DFT results

Crystal & Space group & Method & Cell volume V [Å³] & Number of formula units Z \\
\hline
tetragonal Mo1 O6 Rh1 Sr2 & I4/m, no. 87 & r2SCAN+U & 247.0 & 2 \\